With PET-OMat-S (machine-learned potential), we obtain for rhombohedral Ga2B5As2Sb5 (R3m) (remark: without LO-TO splitting) a top zone-centre optical mode of 614 cm⁻¹.
With HSE06, we obtain for hexagonal Eu2Cu2SiGe (P-6m2) (remark: doubtful: it relaxed to a cell whose proportions differ from the given one's by over 8%; without LO-TO splitting) a top zone-centre optical mode of 281 cm⁻¹.
Calculations on rhombohedral MgPb3SnS5 (R3m) with PBEsol (remark: without LO-TO splitting) yield a top zone-centre optical mode of 275 cm⁻¹.
With PBEsol, we obtain for orthorhombic Mg3MoP4 (Pmn21) (uniaxial strain ε = -0.5% along [100]) (remark: without LO-TO splitting) a top zone-centre optical mode of 424 cm⁻¹.
With SevenNet-l3i5 (machine-learned potential), we obtain for tetragonal IrPdNi2Si2 (P4mm) (remark: without LO-TO splitting) a top zone-centre optical mode of 423 cm⁻¹.
Calculations on Be2SeS (P-4m2) with r²SCAN (remark: without LO-TO splitting) yield a top zone-centre optical mode of 634 cm⁻¹.
With r²SCAN, we obtain for monoclinic CuGeTeO6 (C2/c) (remark: without LO-TO splitting) a top zone-centre optical mode of 727 cm⁻¹.
Calculations on HfRuI6 (P-31m) (+1.5% biaxial strain in the (0001) plane, other dimensions held) with PET-MAD-S 1.6+D3(BJ) (machine-learned potential) (remark: without LO-TO splitting) yield a top zone-centre optical mode of 195 cm⁻¹.
Calculations on rhombohedral Cr2(PO4)3 (R-3c) with r²SCAN+U (remark: without LO-TO splitting) yield a top zone-centre optical mode of 1062 cm⁻¹.
Calculations on trigonal Ga2AlNP2 (P3m1) (under biaxial strain of +2% in the (0001) plane) with r²SCAN (remark: without LO-TO splitting) yield a top zone-centre optical mode of 695 cm⁻¹.
Calculations on ZrNH (F-43m) with HSE06 (remark: without LO-TO splitting) yield a top zone-centre optical mode of 1174 cm⁻¹.
With r²SCAN, we obtain for orthorhombic Zr2P2TeSe (Imm2) (remark: without LO-TO splitting) a top zone-centre optical mode of 308 cm⁻¹.